DFT results

## La2WO6 (P212121)
hybrid DFT (HSE06) results
volume of the unit cell (36 atoms): 532.4 Å³

## Al2NP (P-4m2, tetragonal)
PET-MAD-S 1.6 (machine-learned potential) results
volume of the unit cell: 59.14 Å³
number of formula units Z: 1

## GeHfSiTi (Pm, monoclinic)
MACE-MPA-0 (machine-learned potential) results
volume of the unit cell: 132.6 Å³
number of formula units Z: 2

## Ba2CuF6 (Cmce)
DFT (r2SCAN) results
volume of the unit cell: 545.4 Å³
number of formula units Z: 4